DFT results

Crystal  Symmetry  Case  Method  Remark  Result
amorphous Ni51Ta49  -  -  r2SCAN meta-GGA  a learned potential made the glass  states at Fermi level 0.82 per eV per atom; bare Sommerfeld coefficient 2.3 ×10⁻⁴ k_B/K per atom
HoRh3C  Pm-3m  -  r2SCAN meta-GGA  -  energy above hull 20 meV/atom; states at Fermi level 0.09 per eV per atom; unenhanced Sommerfeld coefficient 1.05 mJ/(mol K²); density 11.4 g/cm³
MgPd6Pt5  Cmmm  -  r2SCAN meta-GGA  -  energy above hull 31 meV/atom; cohesive energy 4.76 eV/atom; states at Fermi level 1.22 per eV per atom; unenhanced Sommerfeld coefficient 34.4 mJ/(mol K²); density 15.04 g/cm³; formation energy with spin-orbit coupling -0.203 eV/atom
Mg2Zn2Ga  Immm  -  r2SCAN meta-GGA  -  energy above hull 63 meV/atom; cohesive energy 1.95 eV/atom; states at Fermi level 0.24 per eV per atom; unenhanced Sommerfeld coefficient 2.80 mJ/(mol K²); density 4.62 g/cm³
Ca16Mg12Zn  Cm  -  r2SCAN meta-GGA  -  energy above hull 63 meV/atom; cohesive energy 1.94 eV/atom; states at Fermi level 0.79 per eV per atom; unenhanced Sommerfeld coefficient 54.2 mJ/(mol K²); density 1.77 g/cm³
Fe2CrCSn  P4/mmm  +2% equibiaxial strain in (001)  PBEsol+DMFT  -  electronic heat capacity coefficient γ 68.35 mJ/(mol K²)
ScFe6Ge4  R-3m  (0001) surface, 19.6 Å film  PBEsol+DMFT  not the ground state  electronic heat capacity coefficient γ 311.5 mJ/(mol K²)
VCo5Ga4  P4/mmm  -  r2SCAN meta-GGA  -  energy above hull 43 meV/atom; cohesive energy 4.16 eV/atom; states at Fermi level 0.46 per eV per atom; unenhanced Sommerfeld coefficient 10.8 mJ/(mol K²); density 8.81 g/cm³
Ag2MgGeS4  I-42m  -  r²SCAN, harmonic, at constant volume  -  harmonic heat capacity at 298 K by r2SCAN 180.8 J/(mol K)
HfIrNi  Cmcm  -  PBEsol+DMFT  -  electronic heat capacity coefficient γ 6.402 mJ/(mol K²)
GdY7O12  I212121  -  r2SCAN meta-GGA  -  vibrational entropy (50 K) 20 J/(mol K); vibrational entropy (100 K) 88 J/(mol K); vibrational entropy (200 K) 256 J/(mol K); vibrational entropy (298 K) 404 J/(mol K); vibrational entropy (600 K) 714 J/(mol K); vibrational entropy (1000 K) 960 J/(mol K)
Co5PdPt2  R3m  -  PBEsol+DMFT  -  electronic heat capacity coefficient γ 148.32 mJ/(mol K²)